DFT (r2SCAN) predicts that PdSi₃P₄ (space group I4̄2m, #121) has a highest infrared-active longitudinal optical mode frequency of 519 cm^-1.
SevenNet-l3i5 (machine-learned potential) gives Sr₂CaBN₃ (space group P4/mmm, #123) a lowest Γ-point phonon frequency excluding acoustic modes (imaginary reported as negative) of 64.33 cm^-1.
DFT (r2SCAN) gives Na₅Ho₄Si₄O₁₆F (space group I4̄, #82) (remark: signs depend on the cell's orientation) a piezoelectric coefficient e14 of -0.07 C m⁻², a piezoelectric coefficient e15 of -0.01 C m⁻², a piezoelectric coefficient e31 of -0.31 C m⁻² and a piezoelectric coefficient e36 of -0.11 C m⁻².
r2SCAN+rVV10 shifted to the HSE06 gap predicts that Cs₂YbIBrCl₂ (space group I4mm, #107) has a direct absorption edge (α = 1 μm⁻¹) of 3.42 eV, a calculated energy difference ΔE (absorption onset minus band gap) of 0.26 eV, a direct absorption edge (α = 10 μm⁻¹) of 4.06 eV, an absorption coefficient at 589 nm from direct transitions of 0.00 per μm and an ideal PCE at 0.5 μm absorber thickness (direct transitions only) of 1.7 %.
hybrid DFT (HSE06) gives Fe₂O(CO₃)₂ (space group C2/c, #15) a calculated E_gap of 4.03 eV.
DFT (r2SCAN) predicts that Sc₃Pd₂Ag (space group P4/mmm, #123) has a density of electronic states g(E) within roughly 0.2 eV on either side of the Fermi level of 0.660 states/eV per atom.
r2SCAN+U predicts that CuSe₃O₉ (space group Cc, #9) has an energy above the hull (EAH) of 65 meV atom⁻¹ and a volumetric mass density of 3.66 g cm⁻³.
DFT (r2SCAN) gives MgHfNi₂ (space group P4/mmm, #123) a L* (CIELAB colour) of 70, a CIELAB a* of 3, a b* value of -1 and a CIELAB chroma of 3.
DFT (r2SCAN) gives Ti₃Mo₂Ga (space group Cmmm, #65) a formation energy of -0.28 eV/atom.
DFT (r2SCAN) gives the A15 Mo₃Sn(110) surface (space group Pm3̄n, #223) (top layer half a layer of Sn, then Mo) a surface formation energy of 2.35 J/m².
r2SCAN+rVV10 predicts that C₁₄H₉N₃O₃ (space group P2₁, #4) has an energy above the hull (EAH) of 372 meV atom⁻¹, a cohesive energy of 5.28 eV/atom and a volumetric mass density of 1.56 g cm⁻³.
r2SCAN+rVV10 predicts that the AgIn₃P₂Se₂(114) surface (space group P4̄m2, #115) (top layer AgIn₃P₂Se₂, then AgIn₃P₂Se₂, from the bulk band edges) has a surface electron affinity χ of 4.87 eV.
PET-OMat-S (machine-learned potential) gives FeZnZr₂O₆ (space group R3, #146) a V/N of 12.2 Å³ per atom.
r2SCAN+U predicts that MnIn₂GaO₆ (space group P1, #1) has a TCW of 11 K.
DFT (r2SCAN) predicts that Ba₂EuBiO₆ (space group P1̄, #2) has a minimum Bi–O interatomic distance of 2.11 Å, a minimum Eu–O interatomic distance of 2.28 Å and a minimum Ba–O interatomic distance of 2.75 Å.
DFT (r2SCAN) gives NbW4Mo (space group C2/m) a lowest Γ-point phonon frequency excluding acoustic modes (imaginary reported as negative) of 148.5 cm^-1.
PBEsol+DMFT predicts that MgZrIrNi (space group F4̄3m, #216) has a maximum dynamically screened moment of a d shell in the paramagnetic state of 0.104 μ_B, a max. d-shell μ_inst of 0.995 μ_B and a quasiparticle mass enhancement of 1.175.
hybrid DFT (HSE06) predicts that the TaVSi(001) surface (space group Pnma, #62) (t_film = 7.8 Å) has a calculated E_gap of 0.00 eV.
DFT (r2SCAN) predicts that MgPd4PtAs (space group P4/mmm) (remark: metallic, and in good metals electrons carry most of the heat) has a Pugh's ductility index (B/G) of 2.57, a P-wave velocity VP of 4.74 km/s, a shear sound velocity of 2.40 km/s, an average sound speed v_avg of 2.69 km/s, a TD of 320 K and a minimum lattice thermal conductivity of 0.85 W m-1 K-1.
DFT (r2SCAN) gives Mn₄AlSn₂Sb₂ (space group P2/m, #10) a formation energy of -0.06 eV/atom.
PET-MAD-S 1.6 (machine-learned potential) predicts that K₂Mg₂AsSb (space group P4mm, #99) has a V/N of 29.2 Å³ per atom.
r2SCAN+rVV10 predicts that CsGdZnTeSe2 (space group Cmcm) has an electric field gradient (EFG) Vzz at tellurium nuclei of -14.2 ×10²¹ V/m², a η of the EFG at Te of 0.88, an electric field gradient (EFG) Vzz at selenium nuclei of 16.3 ×10²¹ V/m² and a η of the EFG at Se of 0.10.
DFT (r2SCAN) predicts that BaCu8P4 (space group I4/m) has an unscreened Drude plasma frequency ħω_p of 3.43 eV, a minimum unscreened ħω_p over polarizations of 2.76 eV, a first (lowest) plasmon energy of 14.61 eV, a solar absorptance αs (opaque) of 56 %, a visible light transmittance of a 10 nm film of 35 % and a width of the hyperbolic region of 0.00 eV.
PBEsol+U predicts that Bi2CuO4 (space group P4/ncc) has an ε_inf of 6.92, a lattice contribution to the permittivity ε_latt of 15.5, an index of refraction (n) of 2.63, a birefringence magnitude of 0.165, a reflectance in the transparent region below the gap of 0.202 and an αe of 16.4 Å³ per formula unit.